## hexagonal HfAuGa in P-6m2, hexagonal
r²SCAN results
color coordinate L*: 78
a* coordinate in CIELAB color space: 0.00
CIELAB b*: 0.00
chroma (C*ab): 0.00

## Zr5Ge2Te2 in Cmce
r²SCAN results
color coordinate L*: 73
a* coordinate in CIELAB color space: 3
CIELAB b*: 4
chroma (C*ab): 5